When CaO₆OsTl₂ (C2/m, No. 12) is calculated with DFT-r2SCAN, the mean Bader charge (Tl) is 0.89 e, the mean Bader charge (Ca) is 1.63 e, the mean Bader charge (Os) is 2.92 e and the mean Bader charge (O) is -1.05 e.
We ran DFT-r2SCAN on AgHf₂Nb (P4/mmm, No. 123) and found that its mean Bader charge (Hf) is 0.89 e, its mean Bader charge (Nb) is -0.60 e and its mean Bader charge (Ag) is -1.18 e.
We ran DFT-r2SCAN on FeCo6Ge (P-6m2) and found that its mean Bader charge (Fe) is 0.29 e, its mean Bader charge (Co) is -0.03 e and its mean Bader charge (Ge) is -0.12 e.
When C₁₄H₁₄IN₃O₂ (P1̄, No. 2) is calculated with r2SCAN+rVV10, the mean Bader charge (C) is 0.19 e, the mean Bader charge (O) is -1.14 e, the mean Bader charge (N) is -0.52 e and the mean Bader charge (I) is 0.32 e.
We ran r2SCAN+rVV10 on AuRb₂TaTe₄ (Fddd, No. 70) and found that its mean Bader charge (Rb) is 0.82 e, its mean Bader charge (Au) is -0.43 e, its mean Bader charge (Ta) is 1.43 e and its mean Bader charge (Te) is -0.66 e.
We ran DFT-r2SCAN on Fe₃MnTi₂ (P6₃/mmc, No. 194) and found that its mean Bader charge (Ti) is 1.25 e, its mean Bader charge (Mn) is -0.41 e and its mean Bader charge (Fe) is -0.69 e.
When Sr3Mg2Zn2 (Pbcm) is calculated with DFT-r2SCAN, the mean Bader charge (Sr) is 1.20 e, the mean Bader charge (Mg) is 0.51 e and the mean Bader charge (Zn) is -2.30 e.
We ran DFT-r2SCAN on Pd₃Pt₂Zn (Cmmm, No. 65) and found that its mean Bader charge (Pd) is -0.02 e, its mean Bader charge (Pt) is -0.31 e and its mean Bader charge (Zn) is 0.68 e.
We ran DFT-r2SCAN on HfO₄Sn (I4₁md, No. 109) and found that its mean Bader charge (Hf) is 2.77 e, its mean Bader charge (Sn) is 2.62 e and its mean Bader charge (O) is -1.35 e.
When Br₂Cu₃F₆Ge (C2/m, No. 12) is calculated with r2SCAN+U, the mean Bader charge (Cu) is 0.85 e, the mean Bader charge (Ge) is 2.79 e, the mean Bader charge (Br) is -0.40 e and the mean Bader charge (F) is -0.75 e.
When La4NiIn (C2/c) is calculated with DFT-r2SCAN, the mean Bader charge (La) is 0.76 e, the mean Bader charge (Ni) is -1.37 e and the mean Bader charge (In) is -1.65 e.
When CaNa₂PaS₄ (P2/m, No. 10) is calculated with DFT-r2SCAN, the mean Bader charge (Na) is 0.87 e, the mean Bader charge (Ca) is 1.52 e, the mean Bader charge (Pa) is 2.23 e and the mean Bader charge (S) is -1.37 e.
When BaMgGa3 (Cmcm) is calculated with DFT-r2SCAN, the mean Bader charge (Ba) is 1.20 e, the mean Bader charge (Mg) is 1.40 e and the mean Bader charge (Ga) is -0.86 e.
When C16H4F8S4 (P21/c) is calculated with r2SCAN+rVV10, the mean Bader charge (C) is 0.24 e, the mean Bader charge (H) is 0.13 e, the mean Bader charge (S) is 0.24 e and the mean Bader charge (F) is -0.67 e.
We ran r2SCAN+rVV10 on PdRb₂Se₁₆ (P4̄b2, No. 117) and found that its mean Bader charge (Rb) is 0.86 e, its mean Bader charge (Pd) is 0.06 e and its mean Bader charge (Se) is -0.11 e.
When FeMgY₂ (P4/mmm, No. 123) is calculated with DFT-r2SCAN, the mean Bader charge (Y) is 1.19 e, the mean Bader charge (Mg) is -0.52 e and the mean Bader charge (Fe) is -1.87 e.
We ran DFT-r2SCAN on Ga₅Rh₄Ru (P4/mmm, No. 123) and found that its mean Bader charge (Ru) is -0.63 e, its mean Bader charge (Rh) is -0.66 e and its mean Bader charge (Ga) is 0.66 e.
When Zr4SnSe8 (R-3m) is calculated with r2SCAN+rVV10, the mean Bader charge (Zr) is 1.90 e, the mean Bader charge (Sn) is 1.15 e and the mean Bader charge (Se) is -1.10 e.
When CuInZr (Cmcm, No. 63) is calculated with DFT-r2SCAN, the mean Bader charge (Zr) is 1.17 e, the mean Bader charge (Cu) is -0.72 e and the mean Bader charge (In) is -0.45 e.
When La2GeSe (Pmmn) is calculated with r2SCAN+rVV10, the mean Bader charge (La) is 1.59 e, the mean Bader charge (Ge) is -1.80 e and the mean Bader charge (Se) is -1.38 e.
When B₆Ba₇BiO₁₈ (R3̄, No. 148) is calculated with DFT-r2SCAN, the mean Bader charge (Ba) is 1.64 e, the mean Bader charge (Bi) is 2.14 e, the mean Bader charge (B) is 2.39 e and the mean Bader charge (O) is -1.55 e.
When BaSnGeO5 (C2/c) is calculated with DFT-r2SCAN, the mean Bader charge (Ba) is 1.63 e, the mean Bader charge (Sn) is 2.62 e, the mean Bader charge (Ge) is 2.44 e and the mean Bader charge (O) is -1.34 e.
We ran DFT-r2SCAN on Ca8Pd3Pt2 (Cmmm) and found that its mean Bader charge (Ca) is 1.28 e, its mean Bader charge (Pd) is -1.81 e and its mean Bader charge (Pt) is -2.42 e.
We ran DFT-r2SCAN on iridium sesquisulfide (Pbcn, No. 60) and found that its mean Bader charge (Ir) is 0.59 e and its mean Bader charge (S) is -0.39 e.